Simulation summary

DFT-r2SCAN predicts that rhombohedral zinc selenide (ZnSe) (R3m) has a vibrational frequency with the highest IR intensity of 206 1/cm, an IR intensity of the most intense mode of 130 km/mol, a total integrated IR intensity of 338 km/mol and a max. polar LO freq. of 249 1/cm. Measurements on ZnSe (zincblende, F-43m) find a zone-centre LO phonon of 253 cm⁻¹ (300 K).